- Al₃Pd₂U (space group No. 191), (303̄1) surface plane: DFT (r2SCAN) E_surf 1.67 J m⁻²
- Cu₄Ba₃As₄ (space group No. 71), (211) surface plane: DFT (r2SCAN) E_surf 0.51 J m⁻²
- BaCdO2 (space group Pnma), (011) surface: r2SCAN+rVV10 E_surf 1.06 J m⁻²
- Fe13Pt3 (space group Amm2), (010) surface: DFT (r2SCAN) E_surf 2.31 J m⁻²